With r2SCAN+rVV10, we obtain for the iron tantalum telluride Fe2TaTe3 (P21/m) a formation energy from the elements of -0.2 eV/atom.